We ran r2SCAN on Ag₂Ta₄O₁₁ (space group R-3c, #167) and found that its energy above the hull (EAH) is 0.0 meV/atom, its E_coh per atom is 6.65 eV per atom, its density is 9.00 g/cc and its SOC-corrected formation energy is -2.593 eV per atom. We ran r²SCAN+rVV10 on Na₃AgNp₂Te₆ (space group C2/m, #12) and found that its energy above the hull (EAH) is 69 meV/atom, its E_coh per atom is 3.61 eV per atom, its density is 6.36 g/cc and its SOC-corrected formation energy is -0.982 eV per atom. When Ca₂LaGeS₄Cl₃ (space group Cmc2₁, #36) is calculated with r2SCAN, the energy above the hull (EAH) is 0.0 meV/atom, the E_coh per atom is 4.58 eV per atom and the density is 3.36 g/cc. As measured, Ca2LaGeS4Cl3 (hexagonal, P63mc) has a density of 3.363 g/cm³ (calculated from X-ray cell). When silicon oxide phosphate (Si₅O(PO₄)₆) (space group R-3, #148) is calculated with r2SCAN, the energy above the hull (EAH) is 0.0 meV/atom, the E_coh per atom is 5.79 eV per atom and the density is 2.79 g/cc.